Fe8GaGe2 (iron gallium germanide) (space group Immm) | r2SCAN with spin–orbit coupling | Ge orbital magnetic moment (spin quantization axis along b): 0.002 μ_B
In2CrS4 (indium chromium sulfide) (space group Imma) | r2SCAN with spin–orbit coupling | orbital moment μL of Cr for spins parallel to the c axis: -0.026 μ_B
TaFeIr2 intermetallic (space group P4/mmm) | r2SCAN with spin–orbit coupling | orbital moment μL of Fe for spins parallel to the c axis: 0.059 μ_B
lanthanum cobalt phosphide oxide (space group P4/nmm) | r2SCAN with spin–orbit coupling | orbital contribution to the Co magnetic moment with spins oriented along the a axis: 0.012 μ_B
Zr2VZn intermetallic (space group P4/mmm) | r2SCAN with spin–orbit coupling | orbital moment μL of V for spins parallel to the c axis: -0.044 μ_B | orbital contribution to the V magnetic moment with spins oriented along the a axis: -0.039 μ_B
V2Ni9Sn intermetallic (space group P4/mmm) | r2SCAN with spin–orbit coupling | orbital moment μL of V for spins parallel to the c axis: -0.010 μ_B | orbital contribution to the V magnetic moment with spins oriented along the a axis: -0.006 μ_B
InVF6 (indium vanadium fluoride) (space group R-3) | r2SCAN with spin–orbit coupling | orbital moment μL of V for spins parallel to the c axis: -0.028 μ_B | orbital contribution to the V magnetic moment with spins oriented along the a axis: -0.039 μ_B
Y2Ni2Pt5Cu intermetallic (space group P4/mbm) | r2SCAN with spin–orbit coupling | orbital moment μL of Cu for spins parallel to the c axis: 0.000 μ_B
Ba2CoCuN (barium cobalt copper nitride) (space group P4/mmm) | r2SCAN with spin–orbit coupling | orbital moment μL of Co for spins parallel to the c axis: 0.038 μ_B | orbital contribution to the Co magnetic moment with spins oriented along the a axis: 0.063 μ_B
Na2CeMnCl8 (sodium cerium manganese chloride) (space group P2/m) | r2SCAN with spin–orbit coupling | μ_orb of Ce (spins ∥ [3 0 −2]): -0.095 μ_B
TiCoNi (space group P-3m1) | r2SCAN with spin–orbit coupling | orbital moment μL of Ti for spins parallel to the c axis: -0.005 μ_B | orbital moment μL of Co for spins parallel to the c axis: 0.029 μ_B | orbital contribution to the Ti magnetic moment with spins oriented along the a axis: -0.007 μ_B | orbital contribution to the Co magnetic moment with spins oriented along the a axis: 0.042 μ_B
LaCoNiP2 (lanthanum cobalt nickel phosphide) (space group I-4m2) | r2SCAN with spin–orbit coupling | orbital moment μL of Co for spins parallel to the c axis: 0.045 μ_B | orbital moment μL of Ni for spins parallel to the c axis: 0.021 μ_B | orbital contribution to the Co magnetic moment with spins oriented along the a axis: 0.038 μ_B | orbital contribution to the Ni magnetic moment with spins oriented along the a axis: 0.010 μ_B
Y3SnCN (space group P-3m1) | r2SCAN with spin–orbit coupling | orbital moment μL of C for spins parallel to the c axis: -0.003 μ_B | orbital contribution to the C magnetic moment with spins oriented along the a axis: 0.000 μ_B
BaFeSi3 (barium iron silicide) (space group I4mm) | r2SCAN with spin–orbit coupling | orbital moment μL of Ba for spins parallel to the c axis: -0.002 μ_B | orbital contribution to the Ba magnetic moment with spins oriented along the a axis: -0.001 μ_B
CoNi2Cu (space group R-3m) | r2SCAN with spin–orbit coupling | orbital moment μL of Co for spins parallel to the c axis: 0.075 μ_B | orbital moment μL of Ni for spins parallel to the c axis: 0.045 μ_B | orbital contribution to the Ni magnetic moment with spins oriented along the a axis: 0.043 μ_B
CoNiRhPt intermetallic (space group I-4m2) | r2SCAN with spin–orbit coupling | orbital moment μL of Co for spins parallel to the c axis: 0.076 μ_B | orbital contribution to the Co magnetic moment with spins oriented along the a axis: 0.076 μ_B